Calculated properties

compound  space group  case  theory  result
CoIr2Ru  I-4m2  Ag_Ir (site 1 of 2), 1 in every 16 substituted  mBEEF  average DOS within approximately ±0.4 eV of the Fermi level 0.955 states/eV per atom; spin polarisation near the Fermi level 8.41 %; net spin magnetisation per cell 16.47 μB
IrPt3Ge4  Pm  -  DFT (LDA)  average DOS within approximately ±0.4 eV of the Fermi level 0.284 states/eV per atom